Calculated properties

With VASP (PBEsol), we obtain for TaC (B1) at C richness 0.8 a {100} area fraction of 100 % and a work function spread of 22 meV.

Calculations on TlSnS2 in R-3 with r2SCAN yield a net magnetic moment μ of 0.00 μ_B/atom.

With HSE06, we obtain for Zn(IO3)(NO3) in P3 a computed minimum direct band gap of 4.65 eV.

With r2SCAN+rVV10, we obtain for IrAsTe in P2_13, #198 a density ρ of 11.09 g/cc, a formation energy with respect to competing phases of -65 meV atom⁻¹ and a cohesive energy of 4.90 eV atom⁻¹. Experiment gives IrAsTe (pyrite-type derivative) a density of 11.19 g/cm³ (298 K, X-ray density).